| Crystal | Symmetry | Method | Energy of formation [eV/atom] | experiment |
|---|---|---|---|---|
| barium lanthanum tantalum oxide (Ba2LaTaO6) | C2/m, no. 12 | r²SCAN | -3.38 | - |
| lead(II) metasilicate | Pnma, no. 62 | r²SCAN | -2.35 | PbSiO3 (alamosite, P2/c): formation enthalpy -1144.9 kJ/mol (298.15 K) |
| calcium platinum phosphide (CaPtP2) | Cmcm, no. 63 | r²SCAN+rVV10 | -1.00 | - |
| strontium gallium silicide (Sr2GaSi3) | P3m1, no. 156 | r²SCAN | -0.47 | - |
| Al2MgSiAs4 | Cmc21, no. 36 | r²SCAN | -0.49 | - |
| Y2ScTc2Si3 | Cmcm | r²SCAN | -0.75 | - |
| rubidium nickel phosphide (Rb2NiP2) | Immm, no. 71 | r²SCAN | -0.49 | - |
| intermetallic TbThPbBi | F-43m, no. 216 | r²SCAN+rVV10 | -0.52 | - |